Calculated properties

scandium silver sulfide (Sc3AgS) (space group Cmcm), temperature: 300 by HSE06 → 4ph share of the total scattering rate of heat-carrying phonons at 300 K (HSE06 phonon BTE) 6.6 %, Λ at κ_cum/κ_L = 0.5 (HSE06 phonon BTE, 300 K) 16.9 nm